Calculated properties

O6 Ru1 Y3 in R-3, #148 | DFT-r2SCAN | phonon free energy F$_{ph}$(50 K): 61 meV/atom | phonon free energy F$_{ph}$(100 K): 60 meV/atom | phonon free energy F$_{ph}$(200 K): 52 meV/atom | phonon free energy F$_{ph}$(298 K): 35 meV/atom | phonon free energy F$_{ph}$(600 K): -52 meV/atom | phonon free energy F$_{ph}$(1000 K): -224 meV/atom
Br3 Ce1 in P6$_{3}$/m, #176 | r²SCAN+U | phonon free energy F$_{ph}$(50 K): 18 meV/atom | phonon free energy F$_{ph}$(100 K): 12 meV/atom | phonon free energy F$_{ph}$(200 K): -17 meV/atom | phonon free energy F$_{ph}$(298 K): -57 meV/atom | phonon free energy F$_{ph}$(600 K): -224 meV/atom | phonon free energy F$_{ph}$(1000 K): -506 meV/atom